Calculated properties

GaSCl (space group R3m, #160), in the AlSCl lattice by HSE06+D3 => bulk modulus K 24 GPa
Pd3Cu3Zn2 (space group Pmmm, #47) by DFT-r2SCAN => 4d orbital population per Pd atom (occupied states) 9.5, band center ε_4d − EF of occupied Pd states -3.02 eV, 3d orbital population per Cu atom (occupied states) 9.8, band center ε_3d − EF of occupied Cu states -2.60 eV, 3d orbital population per Zn atom (occupied states) 10, band center ε_3d − EF of occupied Zn states -7.29 eV
TeSe2 (space group C2, #5) by vdW-DF => lowest q = 0 optical phonon frequency ν_opt (minus sign if imaginary) 90.91 1/cm
Mg6Pt5Ga (space group Immm, #71) by DFT-r2SCAN => ρλ along the worst axis 20.2 ×10⁻¹⁶ Ω m²
BaAg2SeS (space group I4cm, #108) by DFT-HSE06 => calculated smallest valence-to-conduction band separation at the same k-point 1.72 eV, calculated band gap in the presence of spin-orbit coupling 1.67 eV
UIr2Ge2 (space group P4/nmm, #129) by DFT-r2SCAN => density ρ 14.21 g cm⁻³, decomposition energy ΔEd (compound minus competing phases) -15 meV atom⁻¹, cohesive energy Ec 6.14 eV atom⁻¹, DOS at the Fermi level 0.65 per eV per atom
RhAsP (space group P21/c, #14) by DFT-r2SCAN => effective hole mass along a direction tilted 4° from the normal to the b–c plane 0.18 m₀, hole band mass in a direction inclined at 4° to [001] 0.75 m₀, mh* (∥ b) 1.1 m₀
Ca2BiTaO6 (space group Cmc21, #36) by DFT-r2SCAN => vibrational Helmholtz free energy at 50 K 58 meV atom⁻¹, vibrational Helmholtz free energy at 100 K 55 meV atom⁻¹, vibrational Helmholtz free energy at 200 K 43 meV atom⁻¹, vibrational Helmholtz free energy at 298 K 22 meV atom⁻¹, vibrational Helmholtz free energy at 600 K -80 meV atom⁻¹, vibrational Helmholtz free energy at 1000 K -272 meV atom⁻¹
ordered Hg0.5Cd0.5S (space group Pmn21, #31) by r2SCAN+rVV10 => formation energy per atom -0.49 eV atom⁻¹
CrWF6 (space group R-3, #148) by r2SCAN+U => root-mean-square displacement of Cr along one axis at 298 K 0.075 Å, root-mean-square displacement of W along one axis at 298 K 0.074 Å, root-mean-square displacement of F along one axis at 298 K 0.110 Å
CaSnSeS (space group Pmm2, #25) by HSE06 + SOC => thermopower S (undoped, c direction, 300 K) -59 μV K⁻¹, thermopower S (undoped, c direction, 600 K) -32 μV K⁻¹, thermopower S (undoped, c direction, 900 K) -37 μV K⁻¹
MgTiSiO5 (space group Cc, #9) by DFT-r2SCAN => root-mean-square displacement of Mg along one axis at 298 K 0.091 Å, root-mean-square displacement of Ti along one axis at 298 K 0.070 Å, root-mean-square displacement of Si along one axis at 298 K 0.062 Å, root-mean-square displacement of O along one axis at 298 K 0.084 Å
Y2TiPt3Si4 (space group P-4m2) by DFT-r2SCAN => plasma energy 3.26 eV, Fermi velocity vF (rms) 4.82 ×10⁵ m/s, ρλ 24.8 ×10⁻¹⁶ Ω m², smallest principal plasma frequency 1.13 eV, largest principal plasma frequency 3.92 eV, resistivity scaling figure of merit ρλ for the best axis 17.6 ×10⁻¹⁶ Ω m²
BaCaFeF7 (space group P2/c, #13) by r2SCAN+U => largest on-site spin moment (sphere-integrated) 4.02 μ_B, energy difference E_non-AM − EAM between the most stable non-altermagnetic and altermagnetic orders -1.2 meV per magnetic atom
RbIO2F2 (space group Pca21) by DFT-r2SCAN => high-frequency dielectric constant 2.56, ε_ionic 3.25, refractive index n 1.60, double refraction 0.053, reflectivity below the band gap 0.053, electronic dipole polarizability 9.27 Å³ per formula unit
MgRhZn (space group Imma, #74) by DFT-r2SCAN => modulus of rigidity (G) 57.1 GPa, Young's modulus 148 GPa, Poisson ratio 0.30, density ρ 6.84 g cm⁻³, incompressibility K 121 GPa, Ranganathan–Ostoja-Starzewski anisotropy index 0.34